compound	space group	theory	result
SnCdSe	P3m1	r2SCAN	conventional cell volume 77.88 Å³; number of atoms in the cell 3
gold	Im-3m	SCAN	volume of the conventional unit cell 34.83 Å³; number of atoms in the cell 2
Tl2TeBr6	Fm-3m	PBE	unit-cell volume (36 atoms) 1291 Å³
Ir4LaBaGe4	P4/mmm	r2SCAN	volume of the conventional unit cell 198.9 Å³; number of atoms in the cell 10
IrW3Nb2	P4/mmm	r2SCAN	unit-cell volume (Z = 1) 97.92 Å³
NH4SnSO4F	P21/c	r2SCAN+rVV10	unit cell volume (48 atoms) 541.0 Å³
Ga4InP5	R3m	r2SCAN	volume of the conventional unit cell (hexagonal axes) 639.5 Å³; number of formula units Z 3
ZrSc4N2	P21/m	r2SCAN	cell volume 236.9 Å³; number of atoms in the cell 14; volume per atom 16.92 Å³
AlInO3	I4/mcm	MACE-MPA-0 (machine-learned potential)	unit cell volume 204.4 Å³; number of formula units Z 4
W3CoB3	Cmcm	r2SCAN	volume of the unit cell 285.9 Å³; number of atoms in the cell 28
InRuAs2	P21/c	r2SCAN+rVV10	unit-cell volume (64 atoms) 1220 Å³
KMgO8	I-4c2	r2SCAN	cell volume V (Z = 4) 569.2 Å³
SrCuMnF6	P-31c	PBE+U	unit cell volume 274.1 Å³; number of formula units Z 2; volume per atom 15.23 Å³
Sn27Sr53	F-43m	r2SCAN	cell volume V (Z = 4) 13850 Å³
CSi3	P-6m2	PBEsol	cell volume 116.2 Å³; number of formula units Z 2
Cr2TiZrGe2	Pmn21	r2SCAN	unit-cell volume 195.2 Å³; number of formula units Z 2; volume per atom 16.27 Å³